Calculated properties

r2SCAN run on Sc5Rh6Cu (Immm) finished: DOS(E_F) = 0.30 per eV per atom